Calculated properties

Co5Ti3 (Im-3m)
functional: r2SCAN
total magnetic moment: 5.0 μB per formula unit

MnZn3 (Pm-3m)
functional: PBE
remark: not the ground state
total spin moment per formula unit: 2.58 μB

Ir2MgNb2Zn3 (I-42d)
functional: r2SCAN
net moment: 0.00 μB/formula unit

Th3P4-type As4Pa3
functional: r2SCAN
total magnetic moment: 2.87 μB/formula unit

AsCuNpO (P4/nmm)
functional: HSE06
remark: another spin order may be lower
total magnetic moment: 3.09 μB per formula unit

BeCaO2 (P3121)
functional: r2SCAN
magnetic moment: 0.00 μB/formula unit

diammonium hexachloroplatinate ((NH4)2PtCl6) (Fm-3m)
functional: r2SCAN+rVV10
net moment per formula unit: 0.00 μB

CoPSr (P4/nmm)
functional: r2SCAN+rVV10
total spin moment per formula unit: 0.54 μB

Th5O6Se4 (I4/mmm)
functional: r2SCAN
net magnetic moment per formula unit: 0.00 μB

SSe3SnV (Pm)
functional: PBE+D3(BJ)
remark: another spin order may be lower
total spin moment: 0.75 μB per formula unit

Ge2Mn2Y (Fmmm)
functional: v2-sregTM
remark: another spin order may be lower
magnetic moment: 4.07 μB/formula unit

Mn3O8Pd2 (C2/m)
functional: PBE
net magnetic moment: 0.00 μB per formula unit

FeNiPt2 (P4/mmm)
functional: PBE
magnetic moment: 4.86 μB per formula unit

magnesium hafnate (MgHfO3) (Pna21)
functional: r2SCAN
net moment: 0.00 μB per formula unit

BaMg2Sb2 (P-3m1)
functional: r2SCAN+U
net magnetic moment: 0.00 μB/formula unit

AgBiF4 (I41/amd)
functional: r2SCAN+rVV10
total spin moment: 0.00 μB/formula unit

Cr2O6Re (P42/mnm)
functional: vdW-DF-C09
magnetic moment: 6.99 μB per formula unit

N8ScZr7 (C2/m)
functional: r2SCAN+rVV10
net moment: 0.00 μB/formula unit

LiO4SiTm (Pnma)
functional: r2SCAN+rVV10
remark: 4f moments left out
total spin moment: 0.00 μB/formula unit

TlSn2IrS6 (P63/mcm)
functional: PBE
total spin moment per formula unit: 0.00 μB

La2Te3Th (Immm)
functional: r2SCAN
net magnetic moment: 0.00 μB/formula unit

LaCuOSe (P4/nmm)
functional: r2SCAN
magnetic moment per formula unit: 0.00 μB

CuNi4 (C2/m)
functional: LDA
remark: another spin order may be lower
magnetic moment: 2.04 μB per formula unit

Rb2CaMgCl6 (P-3m1)
functional: r2SCAN+rVV10
total magnetic moment: 0.00 μB per formula unit

dimanganese arsenide (Mn2As) (P4/nmm)
functional: RPBE
magnetic moment: 0.00 μB/formula unit

Ba2La12Ni16Sb3Sn29Sr2 (Cmm2)
functional: PBEsol
magnetic moment per formula unit: 0.00 μB

NiPSc (Pnma)
functional: r2SCAN
total magnetic moment per formula unit: 0.00 μB

Cs3AlBi2 (Immm)
functional: r2SCAN+rVV10
total magnetic moment: 0.00 μB/formula unit

CaIn2Te2 (R-3m)
functional: r2SCAN+rVV10
total magnetic moment per formula unit: 0.00 μB

Mo2O16P4Sr (P21/c)
functional: r2SCAN+U
magnetic moment: 0.00 μB/formula unit

Na4UO5 (I4/m)
functional: r2SCAN+rVV10
total magnetic moment: 0.00 μB per formula unit

Co7Fe4Mn4Si5 (P1)
functional: r2SCAN
magnetic moment: 23.0 μB per formula unit